Calculated properties

[HSEsol] Y4Au2ZnGa [R-3m]: density of states within about 0.2 eV of the Fermi level = 0.492 states/eV per atom
[DFT (r2SCAN)] CaNbB4 [P6/mmm]: density of states within about 0.2 eV of the Fermi level = 0.312 states/eV per atom
[DFT-LDA] Pd2B [Pnnm], -1% uniaxial strain along [001]: density of states within about 0.2 eV of the Fermi level = 0.272 states/eV per atom
[DFT (r2SCAN)] Cu3AuSn6 [R-3m], -3% uniaxial strain along [0001]: density of states within about 0.2 eV of the Fermi level = 0.374 states/eV per atom, energy relative to the unstrained cell = 5.160 meV/atom, uniaxial stress, positive in tension = -2.434 GPa
[DFT (r2SCAN)] Hf2ZrO [Cc], -0.5% biaxial strain in the (001) plane: density of states within about 0.2 eV of the Fermi level = 0.303 states/eV per atom, energy relative to the unstrained cell = 0.803 meV/atom, mean in-plane stress, positive in tension = -1.487 GPa
[hybrid DFT (HSE06)] CaMgGa3 [I-4m2]: density of states within about 0.2 eV of the Fermi level = 0.199 states/eV per atom, shear modulus (Hill average) = 41.31 GPa, Young's modulus (Hill average) = 98.40 GPa, elastic constant C11 = 99.52 GPa, elastic constant C12 = 30.72 GPa, elastic constant C13 = 21.78 GPa
[rSCAN] Ti3Nb2Zn [Cmmm], on the lattice of Ti3Mo2Zn: density of states within about 0.2 eV of the Fermi level = 1.202 states/eV per atom
[DFT (r2SCAN)] Sr2MnTaO6 [Fm-3m]: density of states within about 0.2 eV of the Fermi level = 0.164 states/eV per atom, spin polarisation near the Fermi level = 100 %, largest spin moment on one atom = 3.722 μB
[hybrid DFT (HSE06)] LiTeF6 [Fm-3m]: density of states within about 0.2 eV of the Fermi level = 0.381 states/eV per atom
[r2SCAN+SOC] AgCu5 [Cmmm], (010) surface plane, 16.4 Å film (remark: doubtful): density of states within about 0.2 eV of the Fermi level = 0.374 states/eV per atom
[DFT (PBEsol)] TaMo2 [Cmcm]: density of states within about 0.2 eV of the Fermi level = 0.464 states/eV per atom, shear modulus (Hill average) = 115.0 GPa, Young's modulus (Hill average) = 300.5 GPa, Poisson's ratio (Hill average) = 0.306, longitudinal speed of sound in a polycrystal = 5.651 km/s, transverse speed of sound in a polycrystal = 2.986 km/s
[vdW-DF2] V2CrMn [Fm-3m]: density of states within about 0.2 eV of the Fermi level = 0.713 states/eV per atom, mean Fermi velocity = 4.203 10⁵ m/s
[WC] Ta4InSnC2 [P-6m2]: density of states within about 0.2 eV of the Fermi level = 0.439 states/eV per atom
[vdW-DF-C09] LaCu5 [F-43m]: density of states within about 0.2 eV of the Fermi level = 0.444 states/eV per atom, shear modulus (Hill average) = 42.37 GPa, Young's modulus (Hill average) = 114.3 GPa, elastic constant C11 = 184.2 GPa, elastic constant C12 = 97.51 GPa, elastic constant C44 = 41.74 GPa
[LDA (VWN)] NbCo2Cu [P4/mmm]: density of states within about 0.2 eV of the Fermi level = 0.211 states/eV per atom, mean Fermi velocity = 4.052 10⁵ m/s
[AM05] Ti3Ni2Si4 [C2/m], (001) surface, 20.4 Å film: density of states within about 0.2 eV of the Fermi level = 0.543 states/eV per atom
[DFT (r2SCAN)] Hf2O3 [C2/m], +1.5% uniaxial strain along [010]: density of states within about 0.2 eV of the Fermi level = 0.342 states/eV per atom, energy relative to the unstrained cell = 1.487 meV/atom, uniaxial stress, positive in tension = 2.319 GPa
[DFT (PBEsol)] Sc2HfP2 [P4/mbm]: density of states within about 0.2 eV of the Fermi level = 0.783 states/eV per atom, shear modulus (Hill average) = 81.86 GPa, Young's modulus (Hill average) = 198.8 GPa, elastic constant C11 = 234.3 GPa, elastic constant C12 = 41.65 GPa, elastic constant C13 = 74.43 GPa
[DFT (PBEsol)] Sc4NS [C2/m], (010) surface, 6.7 Å film: density of states within about 0.2 eV of the Fermi level = 0.991 states/eV per atom
[DFT (PBEsol)] CsHg4Bi3 [P4/mmm] (remark: doubtful): density of states within about 0.2 eV of the Fermi level = 0.463 states/eV per atom
[hybrid DFT (HSE06)] ZrV2C2 [R-3m]: density of states within about 0.2 eV of the Fermi level = 0.244 states/eV per atom
[r2SCAN+rVV10] CaZrCu2 [P4/mmm], on the lattice of CaZrIr2: density of states within about 0.2 eV of the Fermi level = 0.844 states/eV per atom
[DFT-LDA] ZrRhAl [P-62m]: density of states within about 0.2 eV of the Fermi level = 0.610 states/eV per atom
[DFT (r2SCAN)] Ti2CoAg [I4/mmm] (remark: doubtful): density of states within about 0.2 eV of the Fermi level = 0.900 states/eV per atom, spin polarisation near the Fermi level = 0.09 %, shear modulus (Hill average) = 44.51 GPa, Young's modulus (Hill average) = 118.4 GPa, elastic constant C11 = 147.3 GPa, elastic constant C12 = 83.09 GPa